DFT results

formula; symmetry; case; functional; lattice parameter along the a axis [angstrom]; length of lattice vector b [angstrom]; unit-cell edge length c [angstrom]; density [g/cc]; ⟨dNN⟩ [angstrom]; shortest center-to-vertex distance in the Pb coordination polyhedron [angstrom]
calcium platinum lead oxide CaPtPb2O6; Cmmm; under 2.5 GPa; r²SCAN; 7.530; 10.64; 3.459; 8.939; 2.092; 2.157